* CaHfZnSb$_3$ [P2$_1$/m, No. 11]: r2SCAN+rVV10 states at the Fermi level 0.25 per eV per atom
* CuVO$_4$ [C2/c, No. 15]: r2SCANh volume 14.4 Å³/atom
* Mg5Rh4Ir [P4/mmm]: r²SCAN interband ε2 (0.5 eV) 38, interband ε2 (0.75 eV) 19, interband ε2 (1 eV) 9.6, interband ε2 (1.25 eV) 7.2, interband ε2 (1.5 eV) 7.8, interband ε2 (2 eV) 8.5
* Na$_2$AlUS$_5$ [Cmc2$_1$, No. 36]: r²SCAN mean Bader basin volume (Na) 10.3 Å³, mean Bader basin volume (Al) 5.5 Å³, mean Bader basin volume (U) 18.5 Å³, mean Bader basin volume (S) 34.5 Å³